First-principles data

crystal & symmetry & case & expt. & theory & remark & theoretical band gap [eV] \\
\hline
Bi2Sn2Te5 & P-3m1 & - & - & HSE06 & without spin-orbit coupling & 0.7 \\
ScBrI2 & C2/m & at 6 GPa & - & HSE06+D3 & - & 1.9 \\
CuYCaS3 & Pnma, orthorhombic & - & - & HSE06 & - & 2.2 \\
Zn4OSe3 & P-43m, cubic & - & - & HSE06 & - & 1.3 \\
iridium pernitride & P21/c, monoclinic & +1.5% uniaxial strain parallel to [100] & - & PBEsol & - & 0.4 \\
C26H34N2O4 & P1, triclinic & - & - & HSE06 & - & 5.6 \\
PbIn2HgI2Cl2 & Cm, monoclinic & - & - & r²SCAN & - & 1.6 \\
MnTcBr6 & P-31m & - & - & HSE06 & - & 2.2 \\
Rh3Sc2Ca & P4/mmm, tetragonal & using the CaSc2Pt3 cell parameters & - & vdW-DF & - & 0.0 \\
FeCo6Ge & P-6m2 & - & - & HSE06 & - & 0.0 \\
ZrNiAl-type AlPdTb & - & - & - & r²SCAN & 4f levels left out & 0.0 \\
Bi2AmNa3 & P-3m1, trigonal & - & - & r2SCAN+rVV10 & - & 0.0 \\
In3Al3Sb2As4 & P3m1 & - & - & GW (G0W0@HSE06) & - & 1.1 \\
ZnFe4Ta & F-43m, cubic & - & - & PBEsol+DMFT & - & 0.0 \\
PtNiS2 & P42/mmc, tetragonal & - & - & r2SCAN+rVV10 & - & 0.0 \\
HfS2 & R-3m & at 1 GPa & HfS2 (phase not stated) at ambient pressure: band gap 1.96 eV (single crystal, 298 K, indirect, E perpendicular to c, optical transmission) & evGW0@PBEsol & - & 1.9 \\
Ru4Ag3 & R-3m, rhombohedral & +2% equibiaxial strain in (0001), other strain components zero & - & TM & - & 0.0 \\
W3Ta & Immm, orthorhombic & +2% equibiaxial strain in (001), other strain components zero & - & HSE06 & - & 0.0 \\
Rb4HCl3 & Pm-3m, cubic & - & - & GW (G0W0@r2SCAN) & - & 5.9 \\
BaZr4Tc3Bi & P4/nmm & - & - & PBEsol & - & 0.0 \\
Pt3CoTe8 & C2/m, monoclinic & - & - & r2SCAN+rVV10 & - & 0.0 \\
Np2AsSe & P4/mmm, tetragonal & - & - & HSE06 & - & 0.0 \\
Nb2ZrN3 & P4/nmm, tetragonal & - & - & rev-vdW-DF2 & - & 0.0 \\
WVTa2N4 & P3m1, trigonal & -3.6% equibiaxial strain in (0001), other strain components zero & - & PBEsol & - & 0.0 \\